Simulation summary

Within r2SCAN+rVV10, Tl3Bi2ScS6 (C2/m, #12) is found to have a ΔE_hull of 4 meV/atom, a cohesive energy of 3.77 eV per atom, a density of 6.89 g cm⁻³ and an E_form (SOC) of -0.772 eV per atom.